Calculated properties

We ran AMSET without the carriers' screening of phonons (r2SCAN's bands fitted to HSE06's, with spin-orbit coupling) on CaCd2Se3 [Imm2] and found that its hole mobility at 600 K (AMSET) is 3 cm² V⁻¹ s⁻¹, its maximum p-type power factor at 600 K from AMSET is 5.3 μW/(cm K²), its AMSET thermopower at 600 K for 10¹⁹ cm⁻³ hole doping is 497 uV/K, its dimensionless figure of merit at 600 K, optimized over hole concentration, for an assumed phonon thermal conductivity is 0.27, its AMSET hole mobility along the second-best axis at 600 K is 2 cm² V⁻¹ s⁻¹ and its 1/τ_POP (holes, pure crystal, 600 K) is 343.3 per ps.